Computed values

| formula | symmetry | method | result |
|---|---|---|---|
| TiRu2Si | Fm-3m | GGA-PBE | unit cell volume (Z = 4) 215.7 Å³ |
| fcc cobalt metal | - | LDA | unit cell volume 40.56 Å³; number of atoms in the cell 4 |
| CuV12Ge3 | Pmmm | r²SCAN | unit cell volume (16 atoms) 212.6 Å³ |
| cadmium orthogermanate | I-42d | PBEsol+U | unit cell volume 402.7 Å³; number of atoms in the cell 28; volume per atom 14.38 Å³ |
| Sr2H3NO6 | P-62m | GGA-PBEsol | unit cell volume (Z = 1) 132.0 Å³ |
| KMnAs | P4/nmm | r²SCAN | unit cell volume 148.6 Å³; number of formula units Z 2 |
| Nb3Hf3B4 | Amm2 | HISS | unit cell volume (20 atoms) 269.5 Å³ |
| SnCuGeO5 | C2/c | r²SCAN | unit cell volume (32 atoms) 382.5 Å³ |
| Zn2CuCa | Cmcm | r²SCAN | unit cell volume 293.9 Å³; number of formula units Z 4 |
| MgLi2GeS4 | I-4 | r²SCAN | unit cell volume 334.6 Å³; number of formula units Z 2 |
| Cu2LaSrP2 | P-3m1 | r²SCAN | unit cell volume 122.1 Å³; number of formula units Z 1 |
| Ge3Sn | C2/m | GGA-PBEsol | unit cell volume 410.5 Å³; number of formula units Z 4 |
| Zr3Si4C7 | R3m | HSE12s+SOC | unit cell volume (hexagonal axes) 533.9 Å³; number of formula units Z 3 |
| ZrAuIn | P63/mmc | r²SCAN+rVV10 | unit cell volume (6 atoms) 121.1 Å³ |
| SnCs4SiP4 | C2 | r²SCAN+rVV10 | unit cell volume 774.8 Å³; number of formula units Z 2 |
| rocksalt calcium monosulfide | - | GGA-PBEsol | unit cell volume 179.3 Å³; number of atoms in the cell 8 |
| HfSn3S5Se3 | Pm | rVV10 | unit cell volume 299.0 Å³; number of formula units Z 1 |
| BaCd2P2 | P-3m1 | GGA-PBE | unit cell volume (5 atoms) 130.4 Å³ |
| YTi2Ga2 | I4/mmm | r²SCAN | unit cell volume 196.7 Å³; number of formula units Z 2; volume per atom 19.67 Å³ |
| aluminium antimonide | F-43m | r²SCAN | unit cell volume (Z = 4) 236.4 Å³ |
| K3PaO4 | P2/c | r²SCAN | unit cell volume 292.3 Å³; number of formula units Z 2 |
| CoW2MgP4 | P-6m2 | r²SCAN+rVV10 | unit cell volume 232.2 Å³; number of formula units Z 2 |
| Lu2NS | P63/mmc | LDA | unit cell volume 123.9 Å³; number of formula units Z 2 |
| Ag5Pt3 | Cmmm | r²SCAN | unit cell volume 262.2 Å³; number of formula units Z 2; volume per atom 16.39 Å³ |